Calculated properties

Compound, Symmetry, System, Method, Variation of the total magnetic moment [μB]
PdBaS2, Cmcm, "neutral Pd vacancy defect, palladium-rich environment", r²SCAN+rVV10, 0.0
V4CaO9, P4/n, "neutral Ca vacancy defect, calcium-rich environment", r²SCAN+U, 0.0
Sr4Te3S, P2/c, "neutral Sr vacancy, site 4g at 0.27 0.38 0.5, Sr-rich", r²SCAN+rVV10, 0.0
Ni(VO)2(PO4)2·4H2O, I4/m, "neutral O vacancy defect, 8h position, fractional coordinates 0.2, 0.74, 0, under oxygen-rich conditions", r²SCAN+U, 0.0
BaSnS2, P21/c, "neutral Ba vacancy, Ba-rich", r²SCAN+rVV10, 0.0
sarcopside-type Ni3P2O8, -, "neutral O vacancy defect, in the oxygen-rich limit, 4e position at fractional coordinates 0.45, 0.7, 0.83", r²SCAN+U, 0.0